DFT results

SrMg₂Se₃ (Immm); vdW-DF2; lowest optical phonon at the zone centre (negative if imaginary): -118.0 cm⁻¹
LuCoH₆ (R3̄m), +1.5% (0001) biaxial strain; r2SCAN meta-GGA; lowest optical phonon at the zone centre (negative if imaginary): 56.37 cm⁻¹; mean electronic relative permittivity: 7.252; long-wavelength refractive index (mean over directions): 2.693; birefringence (extraordinary less ordinary index): 0.134
SiGe₂ (Imm2); GFN1-xTB (tight binding); lowest optical phonon at the zone centre (negative if imaginary): 72.67 cm⁻¹
barium aluminum sulfide (I422); r2SCAN meta-GGA; lowest optical phonon at the zone centre (negative if imaginary): 45.96 cm⁻¹; mean lattice thermal conductivity at 300 K: 4.791 W/(m K); lattice thermal conductivity across the c axis at 300 K: 2.117 W/(m K); lattice thermal conductivity along the c axis at 300 K: 10.14 W/(m K); mean lattice thermal conductivity at 300 K with a single isotope of each element: 4.830 W/(m K)
2H-ScCuO₂, at a pressure of 7.5 GPa; DFT (PBEsol); lowest optical phonon at the zone centre (negative if imaginary): 36.13 cm⁻¹
In4Al3As2Sb5 (R3m), +3% uniaxial strain along [0001], other dimensions held; r2SCAN meta-GGA; lowest optical phonon at the zone centre (negative if imaginary): 24.34 cm⁻¹
Sn₃Si₁₃ (R3m); PET-OMat-S (machine-learned potential); lowest optical phonon at the zone centre (negative if imaginary): 36.21 cm⁻¹
K₄ZnSb₂ (R3̄m); vdW-DF-cx; lowest optical phonon at the zone centre (negative if imaginary): 21.61 cm⁻¹
MgNbGa2 (P4/mmm); PET-OMAD-S (machine-learned potential); lowest optical phonon at the zone centre (negative if imaginary): 143.5 cm⁻¹
Sr2NbO4 (I4/mmm), +2% uniaxial strain along [110]; MACE-MPA-0 (machine-learned potential); lowest optical phonon at the zone centre (negative if imaginary): 38.62 cm⁻¹
15R-carborundum, uniaxial strain ε = +0.8% along [112̄0]; HSE06 hybrid DFT; lowest optical phonon at the zone centre (negative if imaginary): 169.0 cm⁻¹
TaAu₂ (I4/mmm); optB88-vdW; lowest optical phonon at the zone centre (negative if imaginary): 109.3 cm⁻¹